- V2NaO5 (space group C2/m, No. 12): DFT (r2SCAN) largest atomic moment 0.41 μB, magnetisation 0.00 T, lead of parallel spins over the best other order -4 meV per magnetic atom
- Ba3Sb2O (space group Pbam, No. 55), (110)-oriented surface, Ba-terminated, with Ba and Sb beneath, from the bulk band edges: r2SCAN+rVV10 surface electron affinity 2.1 eV